| formula | space group | system | functional | remark | me* [m0] |
|---|---|---|---|---|---|
| RbLiOsO4 | I-4 | - | r2SCAN | - | 8.70 |
| BaSrTe2 | R-3m | - | r2SCAN+rVV10 | - | 0.37 |
| AgAuZnSiS4 | I-4 | - | LDA | - | 0.14 |
| BiInSe3 | Pnma | - | r2SCAN+rVV10 | - | 0.39 |
| Li4PuO4 | C2/m | - | r2SCAN | - | 11.00 |
| In2Ga2AsP2Sb | P2 | - | HSE06 | - | 0.06 |
| Sr3AlGaAs4 | C2 | - | PBEsol | - | 0.35 |
| YZrSbO6 | P-31c | - | r2SCAN | - | 1.10 |
| KGaSnSeS3 | P1 | - | AM05 | - | 0.48 |
| Ba6As2NBr3 | C2/m | - | r2SCAN+rVV10 | - | 0.60 |
| LiPb2IO6 | C2/m | - | r2SCAN | - | 1.20 |
| Y4Hf3Zr3O18 | Cm | - | r2SCAN | doubtful | 0.98 |
| KNaAsH | P3m1 | - | LDA | - | 0.18 |
| FrAuCl4 | C2/c | - | r2SCAN+rVV10 | - | 2.40 |
| C12H8F6O3 | P-1 | - | r2SCAN+rVV10 | - | 5.20 |
| Hf2TeSe6 | P-31m | - | LAK | - | 0.78 |
| MgSc2HfN4 | P2/m | - | r2SCAN | - | 0.26 |
| ZnBe2Te3 | Cc | - | r2SCAN | - | 0.41 |
| K3Mn2Br2F5 | I4/mmm | - | r2SCAN+U | - | 0.48 |
| C22H10F6 | P21/c | - | r2SCAN+rVV10 | - | 16.00 |
| K2ZnSi | Cmcm | - | r2SCAN | - | 0.82 |
| K3TlIn2Cl6 | C2/m | - | r2SCAN+rVV10 | - | 0.51 |
| C12H20N6O8S2Zn | C2/m | - | r2SCAN+rVV10 | - | 4.60 |
| half-Heusler TiPtGe | - | +1.2% shear deformation between [001] and [110] | HSE06 | doubtful: the result may have an error that comes from the set-up or the analysis | 0.82 |